We ran r2SCAN on the (110) surface of Cs2ZnSnTe4 (I-42m) and found that its surface ionization energy is 3.1 eV.

We ran r2SCAN on La2MgZr (P4/mmm) and found that its mean Bader charge (La) is 0.37 e, its mean Bader charge (Mg) is -0.23 e and its mean Bader charge (Zr) is -0.50 e.

We ran r2SCAN on Mg₃Ta₂Al₁₈ (Fd3̄m) and found that its states at the Fermi level is 0.33 per eV per atom.

We ran HSE06 on InAlSiTe₄ (I222) and found that its calculated least direct gap is 1.75 eV and its calculated band gap with spin-orbit coupling is 1.51 eV.

When Ti4PdIn (P4/mmm) is calculated with r2SCAN, the volume is 17 Å³ per atom.

We ran r2SCAN+rVV10 on GdPSe₂S₂ (P1̄) and found that its energy above hull is 9 meV/atom, its cohesive energy is 4.33 eV/atom and its density is 4.54 g/cm³.

When Tl₃(HSeO₄)(SeO₄) (Cm) is calculated with r2SCAN shifted to the HSE06 gap, the refractive index at long wavelengths is 1.91, the electronic permittivity is 3.65, the refractive index at 589 nm is 1.95, the birefringence at long wavelengths is 0.054, the birefringence at 589 nm is 0.058 and the Abbe number is 29.

We ran r2SCAN on Y₃Ni₄Ge₄ (Immm) and found that its formation energy is -0.8 eV per atom.

We ran r2SCAN+U on FeInF₆ (R3̄) and found that its hole mass (in the ab plane) is 2.3 m_e and its hole mass (along c) is 1.6 m_e.

We ran HSE06 on Si on B's site next to a vacancy of N in BN (F-43m) and found that its transition level above valence band (+2/+1) is 2.60 eV, its transition level below conduction band (+2/+1) is 3.20 eV, its transition level above valence band (+1/0) is 2.87 eV, its transition level below conduction band (+1/0) is 2.93 eV, its transition level above valence band (0/-1) is 3.97 eV and its transition level below conduction band (0/-1) is 1.82 eV.

We ran r2SCAN on Cu₃Ti₂Ta₂O₁₂ (C2/m) and found that its nearest neighbours (Cu–O) is 1.95 Å, its nearest neighbours (Ti–O) is 1.97 Å and its nearest neighbours (Ta–O) is 1.98 Å.

We ran r2SCAN on Zn2Ta2O7 (C2/c) and found that its volume is 14 Å³ per atom.